Q: What does r²SCAN+rVV10 give for Ba2SrAl2Sb4 [C2/m]?
A: The theoretical band gap E_g is 0.05 eV.

Q: What does DFT-HSE06 give for Na5NbO5 [C2/c]?
A: The theoretical band gap E_g is 4.18 eV.

Q: What does DFT-HSE06 give for NaPbMnCl6 [C2]?
A: The theoretical band gap E_g is 1.34 eV.

Task: estimate the PBE0 result for SrZn2O3 [Cmc2_1].
Answer: theoretical band gap E_g 4.01 eV

Q: What does DFT-HSE06 give for In4Br7 [R-3m]?
A: The theoretical band gap E_g is 2.95 eV.

Q: What does DD-r²SCANH give for C8H4N2Se2 [P2_1/c] (with the lattice vectors of C8H4N2S2)?
A: The theoretical band gap E_g is 4.64 eV.

Task: estimate the DFT-HSE06 result for C10H10N4O3 [C2].
Answer: theoretical band gap E_g 3.43 eV

Task: estimate the DFT-HSE06 result for Sr2NdBiO6 [P21/c] (remark: 4f levels left out).
Answer: theoretical band gap E_g 3.59 eV

Q: What does DFT (LDA) give for Sc2NiSb [Amm2] (with the lattice vectors of Sc2NiAs)?
A: The theoretical band gap E_g is 0.00 eV.

Task: estimate the DFT-HSE06 result for Ta2WS6 [C2/m].
Answer: theoretical band gap E_g 0.00 eV

Task: estimate the r²SCAN+rVV10 result for AlSiTe [R-3m].
Answer: theoretical band gap E_g 1.14 eV

Task: estimate the DFT-HSE06 result for ordered In0.4Ga0.6P0.8As0.2 (010) [Cm] (4.0 Å thick film).
Answer: theoretical band gap E_g 2.48 eV